DFT results

formula	symmetry	system	functional	remark	magnetization M [Bohr magnetons per atom]	experimental value
Sc3CuAl3Ge2	P-62m, hexagonal	-	DFT (r2SCAN)	-	0.00	-
Nd3Cu2Sc(SO4)4(TeO3)4	P1, triclinic	-	r2SCAN+U	4f moments left out	0.00	-
(110)-oriented FeRhPd surface	P4/nmm, tetragonal	3.8-Å-thick slab	hybrid DFT (HSE06)	doubtful	1.70	-
HgCrO4 (mercuric chromate)	P2_1/c, monoclinic	-	DFT (r2SCAN)	-	0.00	-
orthorhombic bismuth chromite	-	-	DFT (r2SCAN)	-	0.00	BiCrO3 (C2/c): saturation moment per atom = 0.01 μB (in a saturating field, approximate weak net moment of antiferromagnet, below 120 K)
KMnNpCl6	P-31c	-	r2SCAN+U	-	0.00	-
SrLa7Mn8O24	Pm-3m, cubic	-	r2SCAN+U	-	0.78	-
Ta4Ga2C	Fd-3m, cubic	-	DFT (r2SCAN)	-	0.00	-
ZnNi4O6	Cmcm, orthorhombic	-	r2SCAN+U	-	0.18	-
Na2PbBiCl8	P2/m, monoclinic	-	r2SCAN+rVV10	-	0.00	-
RhSn2	I4/mcm, tetragonal	-	DFT (r2SCAN)	-	0.00	-
Ce2ZrSe5	Pnma, orthorhombic	-	DFT (r2SCAN)	-	0.25	-